DFT results

formula & symmetry & method & Ca–neighbour distance averaged over the 6 closest atoms [angstrom] & Sr–neighbour distance averaged over the 6 closest atoms [angstrom] \\
\hline
monoclinic Ca3 Ge2 S8 Sr1 & C2 & HSE06 & 2.885 & 2.994 \\